Computed values

## ordered Cd0.5Mg0.5S (P3m1, trigonal)
PBEsol results
enthalpy of formation: -1.0 eV per atom

## TiSe2O7 (P3, trigonal)
r²SCAN+rVV10 results
enthalpy of formation: -1.5 eV per atom

## HgCa2Sb2 (Cmc21, orthorhombic)
HSE06 results
enthalpy of formation: -0.9 eV per atom

## CoK2Se2 (Ibam, orthorhombic)
r2SCAN results
enthalpy of formation: -1.0 eV per atom

## Y3InSb4O16 (P2/c)
HSE06 results
enthalpy of formation: -2.2 eV per atom

## Al3Ba3SiGe2H3 (R3, rhombohedral)
PBE results
enthalpy of formation: -0.5 eV per atom

## WTaN (P3m1, trigonal)
PBE results
enthalpy of formation: -0.3 eV per atom

## TaMgON (P63mc, hexagonal)
r2SCAN results
enthalpy of formation: -1.9 eV per atom

## RuWTiC (P-6m2, hexagonal)
r2SCAN results
enthalpy of formation: -0.4 eV per atom

## In4Zr3Sc5N4 (P3m1, trigonal)
PBEsol results
enthalpy of formation: -1.3 eV per atom

## Li2TiS3 (C2/c)
r²SCAN+rVV10 results
enthalpy of formation: -1.5 eV per atom

## ordered GeS0.25Se0.5Te0.25 (Pm, monoclinic)
r2SCAN results
remark: doubtful: it includes the strain energy of another functional's geometry
enthalpy of formation: -0.1 eV per atom